Computed values

| crystal | space group | theory | result |
|---|---|---|---|
| AlBAs2 | P-4m2 | optB88-vdW | unit cell volume (Z = 1) 74.80 Å³; volume per atom 18.70 Å³ |
| Zr4CuAl7 | P2/m, No. 10 | DFT-r2SCAN | unit cell volume (Z = 1) 206.8 Å³ |
| TaNbGa2 | Pmc2_1, No. 26 | DFT-r2SCAN | unit cell volume 131.0 Å³; number of formula units Z 2 |
| Ga7P2N4Sb | R3m, No. 160 | DFT-HSE06 | unit cell volume (hexagonal axes, Z = 3) 677.9 Å³; volume per atom 16.14 Å³ |
| Y2PtIn | P4/mmm, No. 123 | DFT-PBEsol | unit cell volume 92.22 Å³; number of atoms in the cell 4 |
| LiCaBr3Cl2 | Pnma, No. 62 | HSEsol | unit cell volume (Z = 4) 770.8 Å³; volume per atom 27.53 Å³ |
| Sc2SeS | R3m, No. 160 | DFT-r2SCAN | unit cell volume (hexagonal axes) 228.1 Å³; number of formula units Z 3 |
| Sn8IrW7O32 | P1 | DFT-r2SCAN | unit cell volume (48 atoms) 647.0 Å³ |
| RaTiS3 | Pm-3m, No. 221 | r²SCAN+rVV10 | unit cell volume (5 atoms) 113.4 Å³ |
| ordered Rb0.5Cs0.5Br | R-3m, No. 166 | BEEF-vdW | unit cell volume (hexagonal axes, 12 atoms) 578.0 Å³ |
| Ba2CaF6 | Immm | DFT-HSE06 | unit cell volume 319.0 Å³; number of formula units Z 2 |
| Ti4AgGa7Al4 | P4/mmm | DFT-r2SCAN | unit cell volume (16 atoms) 246.6 Å³; volume per atom 15.41 Å³ |
| Ag5FBr4 | I4/mmm, No. 139 | DFT-r2SCAN | unit cell volume (Z = 2) 474.1 Å³; volume per atom 23.70 Å³ |
| Ta16AgAu | C2/m, No. 12 | EAM (force field) | unit cell volume (Z = 2) 653.5 Å³ |
| Sr5NiPd2Zn2 | Cmc2_1, No. 36 | DFT-r2SCAN | unit cell volume (Z = 4) 1147 Å³ |
| ordered Cd0.6Hg0.4Se0.2S0.8 | Imm2, No. 44 | DFT-HSE06 | unit cell volume (20 atoms) 528.5 Å³; volume per atom 26.42 Å³ |
| FeHfSbO6 | P42nm | r²SCAN+U | unit cell volume 209.2 Å³; number of formula units Z 2 |
| C8H9NO | P-1 | r²SCAN+D3(BJ) | unit cell volume (38 atoms) 335.4 Å³ |
| Ta3Nb2 | R-3m | DFT-r2SCAN | unit cell volume (hexagonal axes) 270.1 Å³; number of formula units Z 3; volume per atom 18.01 Å³ |
| Ni5SiAs | P4/mmm, No. 123 | SCAN+rVV10 | unit cell volume 79.06 Å³; number of formula units Z 1 |
| CuBiSb2 | P-3 | r²SCAN+rVV10 | unit cell volume (Z = 10) 1086 Å³ |
| Ca2ZrTiO6 | C2/m | r²SCAN+D3(BJ)-ATM | unit cell volume (20 atoms) 241.0 Å³; volume per atom 12.05 Å³ |
| CsZnSbCl6 | P312 | PET-OMat-S (machine-learned potential) | unit cell volume (Z = 1) 312.3 Å³ |
| TiTaSi2 | Pmm2, No. 25 | DFT-PBE | unit cell volume 61.27 Å³; number of atoms in the cell 4 |